Calculated properties

Rh3NiB2 (space group C2/m), neutral B vacancy (6-fold site), 36-atom cell
functional: DFT (r2SCAN)
density of states N(E) averaged over approximately E_F ± 0.4 eV: 0.656 states/eV per atom

YRuIrSn (space group #216)
functional: DFT (PBEsol)
K_0: 176 GPa

NdTm3S6 (space group #11)
functional: DFT (r2SCAN)
effective LO phonon energy ħω_LO: 38 meV

β-(AlxGa1−x)2O3 (x = 0.125)/β-Al1.25In0.25Ga0.5O3 heterostructure, coherently strained to (001)-oriented β-Ga2O3
functional: a dielectric-dependent hybrid+SOC
remark: this method failed a lab check: barrier for holes
valence-band edge of β-Al0.25Ga1.75O3 above that of β-Al1.25In0.25Ga0.5O3: 0.219 eV

Y5Au4In (space group #123)
functional: DFT (r2SCAN)
bandwidth of hyperbolic dispersion: 0.00 eV
mean interband ε″ (800–2500 nm): 29

TlPbSe2 (space group #12)
functional: r2SCAN+rVV10
volume: 29.4 Å³/atom

CuAu3(111) [Pm-3m] on Bi2Se3(0001) [R-3m]
functional: r2SCAN+rVV10 with HSE06 band edges
remark: this method failed a lab check: a barrier's change between two metals on one substrate
p-type Schottky barrier: 1.03 eV

V6F13 (space group P-1)
functional: r2SCAN+U
hull distance: 66 meV/atom
mass per unit volume: 3.43 g cm⁻³

KNaS2O7 (space group P-1)
functional: DFT (r2SCAN)
second-order elastic constant C11: 64.6 GPa
second-order elastic constant C12: 17.9 GPa
second-order elastic constant C13: 12.2 GPa
second-order elastic constant C22: 52.4 GPa
second-order elastic constant C23: 12.7 GPa
second-order elastic constant C33: 48.3 GPa

ErFeB4 (space group #55)
functional: DFT (r2SCAN)
nearest-neighbour B–B distance: 1.70 Å
d_NN(Fe–B): 2.22 Å
d_NN(Er–B): 2.56 Å

Sr5Au2O8 (space group I4/mmm)
functional: r2SCAN shifted to the HSE06 gap
absorption threshold for vertical transitions at α = 1 μm⁻¹: 3.87 eV
calculated energy difference ΔE (absorption onset minus band gap): 0.89 eV
absorption threshold for vertical transitions at α = 10 μm⁻¹: 4.84 eV
α at 589 nm (direct transitions only): 0.00 per μm
ideal solar cell efficiency for a 0.5 μm thick absorber with direct absorption only: 0.5 %

Sr6SnO8 (space group #225), element: O
functional: DFT (r2SCAN)
avg. screening shift (O 1s): 1.62 eV

YHf2Al4 (space group #139), (001) in-plane biaxial strain of +1.6%
functional: hybrid DFT (HSE06)
density of states N(E) averaged over approximately E_F ± 0.2 eV: 0.535 states/eV per atom

CaPdPtIn2 (space group P4/nmm)
functional: DFT (r2SCAN)
N(E_F): 0.46 per eV per atom

Rb2ZnCl2F2 (space group I4/mmm)
functional: DFT (r2SCAN)
hull distance: 50 meV/atom
crystal binding energy relative to isolated atoms: 3.41 eV atom⁻¹
mass per unit volume: 3.79 g cm⁻³

KIr4O8 (space group I4/m)
functional: DFT (r2SCAN)
shear modulus G: 37.4 GPa
E: 104 GPa
Poisson's ratio (μ): 0.38
mass per unit volume: 9.80 g cm⁻³
bulk modulus B: 142 GPa
universal elastic anisotropy (A_U): 14